Calculated properties

According to PBE+D3(BJ), VPtSSe3 (space group Pm) has a volume of the unit cell (Z = 1) of 114.8 Å³.

According to PBEsol, strontium calcium zinc nitride (Sr3CaZn2N4) (space group #38) has a volume of the unit cell of 359.2 Å³, a number of formula units Z of 2 and a volume per atom of 17.96 Å³.

According to r2SCAN, cotunnite-type BaH2 has a volume of the unit cell (Z = 4) of 222.1 Å³.

At the SevenNet-0+D3(BJ) (machine-learned potential) level, indium niobium oxide (InNbO4) (space group #44) shows a volume of the unit cell of 252.8 Å³ and a number of atoms in the cell of 12.

According to PET-OMAD-S (machine-learned potential), Mg2Cd3S4Se (space group Imm2) has a volume of the unit cell of 489.8 Å³, a number of atoms in the cell of 20 and a volume per atom of 24.49 Å³.

According to r2SCAN, lithium lead fluoride (LiPbF3) (space group #160) has a volume of the unit cell (hexagonal axes) of 180.4 Å³, a number of formula units Z of 3 and a volume per atom of 12.03 Å³.

According to HSE06, potassium oxide (KO) (space group #12) has a volume of the unit cell of 159.6 Å³ and a number of atoms in the cell of 8.

At the rigid-ion Morse (force field) level, SnGeO4 (space group #113) shows a volume of the unit cell of 127.6 Å³, a number of formula units Z of 2 and a volume per atom of 10.63 Å³.

At the PET-OMat-S (machine-learned potential) level, TiMoN2 (space group P3m1) shows a volume of the unit cell (Z = 1) of 48.41 Å³.

According to PBE, cerium rhodium silicide (CeRh2Si2) (space group #139) has a volume of the unit cell of 169.5 Å³ and a number of atoms in the cell of 10.

At the r2SCAN level, ZrRu4Al3 (space group P4/mmm) shows a volume of the unit cell (8 atoms) of 114.5 Å³ and a volume per atom of 14.31 Å³.

At the PBE level, Cd3STe2 (space group I-4m2) shows a volume of the unit cell (12 atoms) of 391.1 Å³ and a volume per atom of 32.59 Å³.

At the r²SCAN+rVV10 level, rubidium bromide (RbBr3) (space group #62) shows a volume of the unit cell (Z = 4) of 544.3 Å³.

At the r2SCAN level, ε-NiIn (space group #191) shows a volume of the unit cell of 102.1 Å³ and a number of formula units Z of 3.

According to PBEsol, titanium oxide (TiO2) (space group #227) has a volume of the unit cell of 578.7 Å³ and a number of atoms in the cell of 24.

According to PBEsol, gold gallium selenide (AuGaSe2) (space group #5) has a volume of the unit cell of 184.6 Å³ and a number of formula units Z of 2.

At the rev-vdW-DF2 level, tungsten tantalum telluride (WTaTe4) (space group #187) shows a volume of the unit cell (6 atoms) of 157.1 Å³.

According to r²SCAN+rVV10, InSbO4 (space group P2/c) has a volume of the unit cell of 143.8 Å³, a number of atoms in the cell of 12 and a volume per atom of 11.98 Å³.

According to PET-OMat-S (machine-learned potential), nickel palladium tin antimonide (Ni6Pd2Sn3Sb) (space group #25) has a volume of the unit cell (12 atoms) of 197.8 Å³ and a volume per atom of 16.48 Å³.

According to PET-OMAD-S (machine-learned potential), Y6Pb3GeSi4 (space group #1) has a volume of the unit cell (14 atoms) of 323.9 Å³.

According to r2SCAN, CdSiBi2 (space group #122) has a volume of the unit cell (16 atoms) of 538.2 Å³ and a volume per atom of 33.64 Å³.

At the PBEsol level, ordered ZnSe0.5Te0.5 (space group #1) shows a volume of the unit cell (8 atoms) of 200.6 Å³.

At the revPBE level, lanthanum niobium oxide (LaNbO4) (space group #115) shows a volume of the unit cell (6 atoms) of 78.80 Å³ and a volume per atom of 13.13 Å³.

According to r²SCAN+U, La24Cu7MnO48 (space group C2/m) has a volume of the unit cell (Z = 2) of 2386 Å³.

At the GAM level, ScLiSSe (space group #160) shows a volume of the unit cell (hexagonal axes, Z = 3) of 264.7 Å³.

According to r2SCAN, niobium oxide (NbO2) (space group #14) has a volume of the unit cell of 140.6 Å³ and a number of atoms in the cell of 12.

At the PBEsol level, C4Si (space group #166) shows a volume of the unit cell (hexagonal axes) of 225.8 Å³ and a number of formula units Z of 6.

According to LDA, NbOCl3 (space group #136) has a volume of the unit cell (Z = 4) of 413.6 Å³.

According to r2SCAN, cubic Laves phase ScNi2 has a volume of the unit cell (24 atoms) of 321.1 Å³.

According to LDA, Sb2Te3 (space group Pnma) has a volume of the unit cell (Z = 4) of 640.4 Å³ and a volume per atom of 32.02 Å³.

At the SevenNet-0 (machine-learned potential) level, MgYScHfO6 (space group R3) shows a volume of the unit cell (hexagonal axes, Z = 3) of 374.1 Å³.

At the PET-OMAD-S (machine-learned potential) level, BeHgGeSe4 (space group #82) shows a volume of the unit cell (14 atoms) of 328.1 Å³.